Calculated properties

With r²SCAN, we obtain for V12CoAl3 [#47] a V 3d PDOS at EF (states/eV/V atom) of 1.30, a Co 3d PDOS at EF (states/eV/Co atom) of 0.47 and an Al 3p PDOS at EF (states/eV/Al atom) of 0.23.

Calculations on CaPd3Cu2 [#191] with r²SCAN yield an average Bader charge of Ca of 1.47 e, an average Bader charge of Pd of -0.50 e and an average Bader charge of Cu of 0.01 e.

Calculations on Cu2TiGa [#216] with r²SCAN yield a L* (CIELAB colour) of 70, a CIELAB a* of 0.00, a CIELAB b* of 6 and a C* (CIELAB color) of 6.

Calculations on Y2ZnAl [#225] with SCAN (remark: doubtful: it includes the strain energy of another functional's geometry) yield a formation enthalpy of -0.45 eV atom⁻¹.

With r2SCAN+rVV10, we obtain for BaCuSnSe3 [#11] a density of states at the Fermi level with spin-orbit coupling of 0.49 per eV per atom.

Calculations on LaZn2PN4 [#121] with HSE yield a theoretical minimum direct band gap of 3.75 eV and a bandgap calculated with spin–orbit coupling (SOC) of 3.21 eV.

Calculations on a vacancy on the Zr sublattice in orthorhombic perovskite calcium zirconium trioxide (in the growth that favours it most) with r2SCAN with HSE06 band edges yield a formation energy at the VBM for charge state +3 of 2.97 eV, a formation energy at the VBM for charge state +1 of 5.62 eV, a formation energy at the VBM for charge state 0 of 7.06 eV, a formation energy at the VBM for charge state -1 of 8.97 eV and a formation energy at the VBM for charge state -2 of 10.82 eV.

With r2SCAN+rVV10 shifted to the HSE06 gap, we obtain for Tl3PaU3S8 [R-3m] a theoretical absorption threshold measured from the band-gap energy of 0.20 eV, an optical absorption edge at 10 μm⁻¹ (direct transitions only) of 0.94 eV, a direct-transition absorption coefficient α(589 nm) of 15 per μm and a η_max of an ideal 0.5 μm thick solar cell (direct transitions only) of 17.5 %.

With r²SCAN, we obtain for Ti7P2S2 [Imm2] a formation enthalpy of -1.20 eV atom⁻¹.

Calculations on ZrSbF7 [#67] with HSE yield a theoretical minimum direct band gap of 5.08 eV.

Calculations on Hg3ZnSeTe3 [#8] with r²SCAN yield a K0 of 44 GPa.

Calculations on HfPdIn [Cmcm] with GGA-PBEsol yield a formation enthalpy of -0.51 eV atom⁻¹.